According to r2SCAN shifted to the HSE06 gap, Ba6ZrO8 (No. 225) has a direct optical absorption onset E_onset at 10 μm⁻¹ of 4.71 eV, an optical absorption coefficient for vertical transitions at a wavelength of 589 nm of 0.00 per μm and a maximum theoretical PV efficiency for a 0.5-micrometer-thick absorber (direct absorption only) of 0.0 %. At the r2SCAN shifted to the HSE06 gap level, FrPaO3 (Pm-3m) shows a direct optical absorption onset E_onset at 10 μm⁻¹ of 5.27 eV, an optical absorption coefficient for vertical transitions at a wavelength of 589 nm of 0.00 per μm and a maximum theoretical PV efficiency for a 0.5-micrometer-thick absorber (direct absorption only) of 0.0 %. According to r2SCAN shifted to the HSE06 gap, Sr2YSbO6 (No. 225) has a direct optical absorption onset E_onset at 10 μm⁻¹ of 6.89 eV, an optical absorption coefficient for vertical transitions at a wavelength of 589 nm of 0.00 per μm and a maximum theoretical PV efficiency for a 0.5-micrometer-thick absorber (direct absorption only) of 0.0 %. According to r2SCAN+U shifted to the HSE06 gap, spinel LiGaCr4O8 has a direct optical absorption onset E_onset at 10 μm⁻¹ of 5.08 eV, an optical absorption coefficient for vertical transitions at a wavelength of 589 nm of 0.00 per μm and a maximum theoretical PV efficiency for a 0.5-micrometer-thick absorber (direct absorption only) of 0.0 %. According to r2SCAN shifted to the HSE06 gap, Eu2Sn2O7 pyrochlore has a direct optical absorption onset E_onset at 10 μm⁻¹ of 3.32 eV, an optical absorption coefficient for vertical transitions at a wavelength of 589 nm of 0.00 per μm and a maximum theoretical PV efficiency for a 0.5-micrometer-thick absorber (direct absorption only) of 2.8 %. According to r2SCAN+rVV10 shifted to the HSE06 gap, Cs2LiAsBr6 (No. 225) has a direct optical absorption onset E_onset at 10 μm⁻¹ of 3.49 eV, an optical absorption coefficient for vertical transitions at a wavelength of 589 nm of 0.00 per μm and a maximum theoretical PV efficiency for a 0.5-micrometer-thick absorber (direct absorption only) of 1.2 %. At the r2SCAN shifted to the HSE06 gap + spin-orbit coupling level, FrRbSb3 (No. 69) shows a direct optical absorption onset E_onset at 10 μm⁻¹ of 1.07 eV and a maximum theoretical PV efficiency for a 0.5-micrometer-thick absorber (direct absorption only) of 5.7 %. At the r2SCAN shifted to the HSE06 gap level, Rb2NpZrO6 (Fm-3m) shows a direct optical absorption onset E_onset at 10 μm⁻¹ of 4.15 eV, an optical absorption coefficient for vertical transitions at a wavelength of 589 nm of 0.00 per μm and a maximum theoretical PV efficiency for a 0.5-micrometer-thick absorber (direct absorption only) of 0.0 %.